Computed values

| formula | space group | case | functional | remark | result | lab value |
|---|---|---|---|---|---|---|
| BaFeF5 (barium iron fluoride) | P21/c, no. 14 | - | r2SCAN+U | - | hull distance 0.0 meV/atom; D_calc 4.46 g/cc | BaFeF5 (phase not stated): density 4.31 g/cm³ (298 K, given as specific gravity) |
| Bi2Te3 | C2/m | at 1.5 GPa | rev-vdW-DF2 | - | lattice parameter along the a axis 15.54 Å; b lattice parameter 4.309 Å; unit-cell parameter c 9.690 Å; D_calc 8.212 g/cc; mean nearest-neighbor separation 2.994 Å; minimum first-shell coordination distance d_min of Bi 2.977 Å | Bi2Te3 (R-3m) at ambient pressure: density 7.7 g/cm³ (300 K) |
| perovskite praseodymium scandate | - | - | HSE06 hybrid DFT | 4f levels left out | calculated bandgap 6.1 eV | band gap 4.74 eV |
| pyrochlore Gd2Sn2O7 (110) on a cubic CdS (110) substrate | - | - | r2SCAN+rVV10 | - | ideal work of separation 0.56 J/m^2; shortest nearest-neighbour distance across the interface 2.18 Å; interfacial dipole energy -0.45 eV | - |
| BaVSbO6 | P-31c, no. 163 | - | r2SCAN meta-GGA | - | effective mass of holes in the a–b plane 6.3 m_e; effective hole mass along the crystallographic c axis 3.2 m_e | - |
| Ce3CBi | Pm-3m | - | r2SCAN meta-GGA | - | reflectance dip wavelength 600 nm; reflectance R(λ_dip) 33 % | - |
| U4Tc7Si6 (uranium technetium silicide) | Im-3m, no. 229 | (100) face, Si-terminated, with U4Tc2 beneath and, on the other side, Tc5Si4-terminated, with Si beneath | r2SCAN meta-GGA | - | γ_avg 2.42 J/m^2; mean surface stress (fxx + fyy)/2 (tension positive) 2.9 N/m | - |
| K2Mg2AsP | P4mm, no. 99 | missing potassium atom (V_K), 1a position (0, 0, 0), optimal growth conditions for forming this defect | r2SCAN+rVV10 with HSE06 band edges | - | midgap formation energy 0.32 eV | - |